DFT results

hcp elemental tantalum [P63/mmc] by PET-OMat-S (machine-learned potential) -> unit cell volume (2 atoms) 37.54 Å³
SnSi2 [I-4m2] by r2SCAN -> volume of the unit cell (Z = 4) 295.3 Å³, volume per atom 24.61 Å³
Mn2TlSbTe [Cmcm] by r2SCAN -> unit cell volume 569.6 Å³, number of formula units Z 4, volume per atom 28.48 Å³
Mg2Hf2Pd [I4/mmm] by PBEsol -> conventional cell volume 199.0 Å³, number of atoms in the cell 10
Sb2TeS [P21/m] by vdW-DF-cx -> conventional cell volume 231.5 Å³, number of formula units Z 2
MgHgSn2As4 [I-4] by r2SCAN -> unit cell volume 448.6 Å³, number of formula units Z 2, volume per atom 28.04 Å³
Ti4Re2Cu [I4mm] by r2SCAN -> unit cell volume (14 atoms) 211.3 Å³, volume per atom 15.09 Å³
Zr3Hg [Pm-3n] by MACE-MPA-0 (machine-learned potential) -> unit cell volume (Z = 2) 170.5 Å³